Computed values

Formula; Space group; Case; Functional; Remark; Result
orthorhombic NiCoW₂; Pmm2, No. 25; -; r2SCAN; -; "DOS near EF (about ±0.2 eV) 0.650 states/eV per atom; average vF 4.086 10⁵ m/s"
tetragonal CuIrW₂; I4/mmm, No. 139; -; r2SCAN; -; "DOS near EF (about ±0.2 eV) 1.013 states/eV per atom; average vF 3.286 10⁵ m/s; directionally averaged bare plasma frequency 5.324 eV; basal-plane Drude plasma energy ħω_p 5.898 eV; Drude plasma energy ħω_p along the c axis 3.933 eV; product of resistivity and electron mean free path, averaged over directions 7.978 10⁻¹⁶ Ω m²"
tetragonal Al₂MnV; P4/mmm, No. 123; -; PBEsol; -; "DOS near EF (about ±0.2 eV) 0.721 states/eV per atom; spin polarization near the Fermi level 1.03 %; G_VRH 67.88 GPa; Young's modulus (Voigt–Reuss–Hill average) 175.4 GPa; stiffness matrix element C11 303.8 GPa; stiffness matrix element C12 37.44 GPa"
hexagonal Al₃IrRu₂Sc₃(101̄0) surface; P6̄2m, No. 189; film thickness 17.6 Å; r2SCAN; -; DOS near EF (about ±0.2 eV) 0.543 states/eV per atom
tetragonal SnNiCu₂; P4/nmm, No. 129; cell parameters taken from Ag₂NiSn; HSE06; doubtful: it relaxed to a cell whose proportions differ from the given one's by over 8%; DOS near EF (about ±0.2 eV) 0.305 states/eV per atom
tetragonal Tl₂AsBi; I4̄2d, No. 122; -; TPSS; -; DOS near EF (about ±0.2 eV) 0.166 states/eV per atom
orthorhombic AlMg₅Ca₆(001) surface; Immm, No. 71; film thickness 8.2 Å; HSE06; -; DOS near EF (about ±0.2 eV) 0.650 states/eV per atom
Pb2CaAsBr2Cl; P4/mmm; -; PBEsol; -; "DOS near EF (about ±0.2 eV) 0.145 states/eV per atom; G_VRH 16.29 GPa; Young's modulus (Voigt–Reuss–Hill average) 42.88 GPa; stiffness matrix element C11 86.47 GPa; stiffness matrix element C12 19.05 GPa; stiffness matrix element C13 12.31 GPa"
tetragonal Al₅Ni₂Zr(100) surface; I4/mmm, No. 139; film thickness 10.0 Å; PBEsol; -; DOS near EF (about ±0.2 eV) 0.446 states/eV per atom
rhombohedral HfTiN₂; R3̄m, No. 166; -; r2SCAN; -; "DOS near EF (about ±0.2 eV) 0.390 states/eV per atom; average vF 6.453 10⁵ m/s"
wolfram; -; -; PBEsol; -; "DOS near EF (about ±0.2 eV) 0.461 states/eV per atom; average vF 8.063 10⁵ m/s"
cubic GaPd₂Mn; Fm3̄m, No. 225; -; optPBE-vdW; -; "DOS near EF (about ±0.2 eV) 0.502 states/eV per atom; average vF 6.263 10⁵ m/s; spin polarization near the Fermi level -21.36 %; maximum site-projected spin moment 3.798 μB"
tetragonal BiY₂O₂; I4/mmm, No. 139; uniaxial strain ∥ [100]: +3.6%; LDA; -; "DOS near EF (about ±0.2 eV) 0.123 states/eV per atom; stress along the uniaxial loading direction (positive for tension) 3.619 GPa"
AlCu₂Co; -; thin (112̄0)-oriented layer, thickness ≈ 8 Å, Sn substituted for the outermost Al; LDA; -; "DOS near EF (about ±0.2 eV) 0.796 states/eV per atom; spin polarization near the Fermi level -35.92 %; maximum site-projected spin moment 1.406 μB"
Fe3CoPt2; P2/m; -3.6% biaxial strain in the (010) plane, other dimensions held; TM; -; "DOS near EF (about ±0.2 eV) 0.506 states/eV per atom; spin polarization near the Fermi level -34.78 %; maximum site-projected spin moment 2.777 μB"
Ti2Fe2Rh2ZnAl; P-4m2; -; r2SCAN; doubtful; "DOS near EF (about ±0.2 eV) 0.567 states/eV per atom; spin polarization near the Fermi level -73.90 %; maximum site-projected spin moment 1.253 μB"